DFT results

At the GGA-PBE level, orthorhombic RuHfGe in Ima2, orthorhombic shows a net moment of 0.00 μB/atom.